First-principles data

At the PET-OMat-S (machine-learned potential) level, Zr3Sc (space group P-6m2, #187) shows a C44 of 34.49 GPa, a ν_H of 0.282, an aggregate compressional wave velocity V_P of 4.863 km s⁻¹, an isotropic aggregate V_S of 2.679 km s⁻¹ and a Θ_D (elastic) of 309.9 K.
According to r2SCAN+rVV10, hexagonal MoTe2(0001) grown on cubic BeS(111)A, lattice match 2 has a work per unit area to separate the interface into two free surfaces of 0.391 J m⁻², a minimum atom–atom distance between film and substrate of 3.03 Å and an interface dipole (ID) of -0.582 eV.
According to r2SCAN, AlPt2La2 (space group C2/c, #15) has an electronic density of states at the Fermi level N(E_F) of 0.63 per eV per atom.
At the AM05 level, Ba3SnS4 (space group Pmm2) shows a K_0 of 44 GPa.
At the r2SCAN+U level, Mo2V4O13 (space group P1, #1) shows a 11 component of the elastic stiffness tensor in Voigt notation of 144 GPa, a 12 component of the elastic stiffness tensor in Voigt notation of 45.5 GPa, a 13 component of the elastic stiffness tensor in Voigt notation of 38.3 GPa, a 22 component of the elastic stiffness tensor in Voigt notation of 113 GPa, a 23 component of the elastic stiffness tensor in Voigt notation of 29.5 GPa and a 33 component of the elastic stiffness tensor in Voigt notation of 159 GPa.
According to r2SCAN+U, V3MnO8 (space group Cm, #8) (at 600 K) has a cubic anharmonicity of the forces at classical thermal amplitudes as a percentage of the harmonic term of 26, a percentage share of four-phonon interactions in the scattering of heat-conducting phonons of 14 and a percentage contribution of tunneling to thermal conductivity of 32.
According to r2SCAN, TaPaNa2N4 (space group P2/m, #10) has a V/N of 14 Å³/atom.
According to r2SCAN, MnPd5 (space group Cmmm, #65) has a lowest zone-center optical phonon frequency (negative if imaginary) of 120.0 cm⁻¹.
At the r2SCAN level, the (0001) facet of V3Ta2Si (space group P63/mmc, #194) (terminated by 3 V over Ta) shows a workfunction of 5.0 eV.
At the r2SCAN+rVV10 level, tetragonal TaBO4(110) grown on rhombohedral Al2O3(01-12) shows a work per unit area to separate the interface into two free surfaces of 0.816 J m⁻², a minimum atom–atom distance between film and substrate of 1.81 Å and an interface dipole (ID) of 1.48 eV.
At the r2SCAN+rVV10 level, CoCeCsSe3 (space group Cmcm, #63) shows a number of 5p electrons per cesium atom in filled states of 6.0, a mean energy of the filled cesium 5p states measured from the Fermi level of -8.82 eV, a number of 5d electrons per cerium atom in filled states of 2.0, a number of 4f electrons per cerium atom in filled states of 1.2, a mean energy of the filled cerium 4f states measured from the Fermi level of -0.55 eV and a number of 3d electrons per cobalt atom in filled states of 7.5.
According to r2SCAN+rVV10, HfSe2 on GaS has an interlayer binding energy of 13.1 meV/Å², an interlayer separation of 3.49 Å and an interfacial dipole shift of 0.0627 eV.
At the r2SCAN+U level, Cu3NiO9P2 (space group P21/c, #14) shows a V/N of 11 Å³/atom.
At the r2SCAN+U level, W4ZrO12 (space group I4/mmm, #139) shows an energy above hull (E_hull) of 111 meV/atom and a density of 7.83 g cm⁻³.
At the r2SCAN level, the (010) facet of CoSmSi2 (space group Cmcm, #63) (terminated by Si over Sm) shows an isotropic part of the surface stress tensor (positive for tension) of -2.0 N/m.
At the r2SCAN+SOC level, SnMgAsP (space group I212121, #24) shows an intrinsic a-axis conductivity per unit relaxation time (σ_a/τ) at T = 900 K of 0.00098 ×10¹⁸ per Ω m s, an intrinsic b-axis conductivity per unit relaxation time (σ_b/τ) at T = 900 K of 0.00098 ×10¹⁸ per Ω m s and an intrinsic c-axis conductivity normalised by the relaxation time τ at 900 K of 0.00096 ×10¹⁸ per Ω m s.